With r2SCAN, we obtain for the point defect Sn_Sb (site 3 of 4) in InNa3Sb2 (P2_1/c, No. 14) (site fraction 1/16) a substitution energy E_sub of 1.24 eV.
Calculations on Zn12Cu5Zr2 (R-3m, No. 166) with r2SCAN yield an unscreened Drude plasma energy of 3.61 eV, an unscreened plasma energy (minimum over polarisation directions) of 3.43 eV, a lowest plasmon energy of 13.71 eV, a plasmonic FOM (−Re ε/Im ε) at 633 nm of 0.43, a solar-weighted absorptance of an optically thick sample of 36 % and a visible transmittance T_vis at a film thickness of 10 nm of 31 %.
Calculations on Pt6Sr2GeAs (C2/m, No. 12) with r2SCAN yield a worst-axis ρ0λ of 35.1 ×10⁻¹⁶ Ω m².
With r²SCAN+rVV10, we obtain for amorphous Hf83Lu12Al5 oxynitride with 50% N (remark: a learned potential made the glass) an electronic dielectric constant εel of 5.77 and an εs of 25.7.
Calculations on Au6Cu5Si (Immm, No. 71) with r2SCAN yield a plasma frequency of 6.76 eV, an RMS Fermi velocity of 9.53 ×10⁵ m/s, a ρλ of 10.6 ×10⁻¹⁶ Ω m², a minimum unscreened plasma frequency of 6.29 eV, a maximum Drude plasma frequency of 7.02 eV and a ρλ product along the best axis of 9.85 ×10⁻¹⁶ Ω m².
With r²SCAN with HSE06 band edges, we obtain for the point defect F_O in CoAgO2 (P6_3/mmc, No. 194) (4e site at (0, 0, 0.09), most favorable growth conditions for the defect) (remark: further charges may be stable) a defect formation enthalpy with the Fermi energy at midgap of 1.04 eV.
With HSE06 with spin–orbit coupling, we obtain for BiMgBaF (P4/nmm, No. 129) a relaxation-time-normalized electrical conductivity of the undoped crystal parallel to the a axis at 600 K of 0.0010 ×10¹⁸ per Ω m s, a relaxation-time-normalized electrical conductivity of the undoped crystal parallel to the a axis at 900 K of 0.032 ×10¹⁸ per Ω m s, an undoped electrical conductivity over relaxation time along the c axis at 600 K of 0.00015 ×10¹⁸ per Ω m s and an undoped electrical conductivity over relaxation time along the c axis at 900 K of 0.0052 ×10¹⁸ per Ω m s.
With r²SCAN+SOC, we obtain for the point defect H_i^× in RuW5Ta6 (Immm, No. 71) (24-atom host supercell) a DOS within ~0.4 eV of EF of 0.470 states/eV per atom.
Calculations on RuI3 (P63/mcm) (+3% shear strain between [0001] and [1-100]) with rev-vdW-DF2 yield a DOS within ~0.2 eV of EF of 0.957 states/eV per atom, an energy relative to the unstrained structure of 0.483 meV/atom and a tangential stress of 0.173 GPa.
Calculations on electrons in CaTi4(PO4)6 (R-3) with HSE06 with spin–orbit coupling (remark: The electrons are so heavy that they may hop rather than move in bands, which the calculation assumes) yield a thermoelectric power at 900 K and a carrier density of 1e+18 cm⁻³ of -877 μV K⁻¹, a thermoelectric power at 900 K and a carrier density of 1e+19 cm⁻³ of -678 μV K⁻¹, a thermoelectric power at 900 K and a carrier density of 1e+20 cm⁻³ of -480 μV K⁻¹ and a thermoelectric power at 900 K and a carrier density of 1e+21 cm⁻³ of -282 μV K⁻¹.
With r2SCAN, we obtain for the (010) Ti7HfN4 surface (Imm2, No. 44) (10.4 Å thick film) a work function φ of 3.60 eV.
Calculations on the (010) Al6Sr2O11 surface (Pnnm, No. 58) (terminated by O over Al2O2, from the bulk band edges) with r2SCAN yield a surface IP of 6.64 eV.